{"compound": "Ba2ZnCl6", "space_group": "I4/mmm", "method": "r²SCAN+rVV10", "total spin moment [μB/formula unit]": 0.00}
{"compound": "In2MnFeO6", "space_group": "P21/c", "method": "PBE+U", "total spin moment [μB/formula unit]": 0.00}
{"compound": "LiMg2Hf2TaN6", "space_group": "Fddd", "method": "DFT-r2SCAN", "total spin moment [μB per formula unit]": 0.00}
{"compound": "Sc3MgCo2", "space_group": "P4/mmm", "method": "DFT-r2SCAN", "magnetic moment per formula unit [μB]": 1.08}
{"compound": "PdSeCl", "space_group": "P4_2/mmc", "method": "r²SCAN+rVV10", "total spin moment [μB/formula unit]": 0.00}
{"compound": "Cu4HfSe4", "space_group": "R3m", "method": "r²SCANh", "magnetic moment [μB/formula unit]": 0.00}
{"compound": "antifluorite Li2O", "method": "DFT-HSE06", "total spin moment per formula unit [μB]": 0.00}
{"compound": "W3Mn", "space_group": "R-3m", "method": "DFT-r2SCAN", "remark": "another spin order may be lower", "magnetic moment per formula unit [μB]": 1.94}
{"compound": "Ti2VO2(PO4)2", "space_group": "P2_1/c", "method": "r²SCAN+U", "net moment [μB/formula unit]": 0.00}
{"compound": "PrAu2Al2", "space_group": "P4/nmm", "method": "DFT-r2SCAN", "remark": "4f moments left out", "net moment [μB per formula unit]": 0.00}
{"compound": "GaCr(BO3)2", "space_group": "R-3", "method": "DFT-r2SCAN", "magnetic moment [μB per formula unit]": 3.0}
{"compound": "MnFeCo2Pd6", "space_group": "P2_1/m", "method": "HISS", "remark": "another spin order may be lower", "total magnetic moment [μB/formula unit]": 14.03}
{"compound": "Y5Ga3", "space_group": "C2/c", "method": "DFT-r2SCAN", "net magnetic moment per formula unit [μB]": 0.00}
{"compound": "TiCuIn", "space_group": "F-43m", "method": "DFT-r2SCAN", "total spin moment [μB per formula unit]": 0.00}
{"compound": "SrHf2O2N2", "space_group": "R-3m", "method": "rev-vdW-DF2", "total magnetic moment [μB per formula unit]": 0.00}
{"compound": "RbCeNiF6", "space_group": "P-31c", "method": "r²SCAN+U", "total magnetic moment [μB per formula unit]": 3.00}